## CsLiSe (P2₁/m)
DFT-PBEsol results
remark: doubtful: it relaxed to a cell whose proportions differ from the given one's by over 8%
cell volume: 224.6 Å³
number of atoms in the cell: 6

## PbRe2O6 (R-3m)
r2SCAN+rVV10 results
cell volume (hexagonal axes, Z = 9): 1041 Å³
volume per atom: 12.85 Å³

## FrGaCr2O8 (P-3)
r2SCAN+U results
cell volume: 201.8 Å³
number of formula units Z: 1

## PbGe2 (P-3m1)
PET-MAD-S 1.6 (machine-learned potential) results
cell volume: 174.8 Å³
number of atoms in the cell: 6
volume per atom: 29.14 Å³

## FeMg₂ (Cmcm)
SevenNet-0 (machine-learned potential) results
cell volume: 207.3 Å³
number of atoms in the cell: 12

## C₁₈H₁₂N₂S₂ (P1̄)
r2SCAN+D3(BJ) results
cell volume: 353.3 Å³
number of atoms in the cell: 34
volume per atom: 10.39 Å³

## TaSbO₅ (P2/m)
DFT (r2SCAN) results
cell volume (Z = 2): 171.0 Å³
volume per atom: 12.22 Å³

## HfTe (I4₁md)
DFT-PBEsol results
cell volume: 181.9 Å³
number of atoms in the cell: 8
volume per atom: 22.74 Å³

## RbKZnI₄ (P2₁/m)
r2SCAN+rVV10 results
cell volume: 577.8 Å³
number of atoms in the cell: 14

## Ca5Si7 (Cmcm)
vdW-DF-cx results
cell volume (48 atoms): 1037 Å³

## Mg₂HfO₄ (C2/m)
DFT (r2SCAN) results
cell volume (Z = 2): 178.5 Å³

## CsKAl₆O₄N₄ (I4̄2d)
r2SCAN+rVV10 results
cell volume: 785.3 Å³
number of formula units Z: 4